Formula  Symmetry  System  Functional  Result
CsAs₃O₈  No. 15  mobile holes (h⁺)  HSE06 + spin-orbit coupling  absolute Seebeck coefficient S(T = 600 K) at doping level N = 1e+18 cm⁻³ 703 μV K⁻¹; absolute Seebeck coefficient S(T = 600 K) at doping level N = 1e+19 cm⁻³ 505 μV K⁻¹; absolute Seebeck coefficient S(T = 600 K) at doping level N = 1e+20 cm⁻³ 307 μV K⁻¹; absolute Seebeck coefficient S(T = 600 K) at doping level N = 1e+21 cm⁻³ 113 μV K⁻¹
Ba₂SrTeO₆  No. 148  mobile electrons  HSE06 + spin-orbit coupling  absolute Seebeck coefficient S(T = 600 K) at doping level N = 1e+18 cm⁻³ -479 μV K⁻¹; absolute Seebeck coefficient S(T = 600 K) at doping level N = 1e+19 cm⁻³ -284 μV K⁻¹; absolute Seebeck coefficient S(T = 600 K) at doping level N = 1e+20 cm⁻³ -114 μV K⁻¹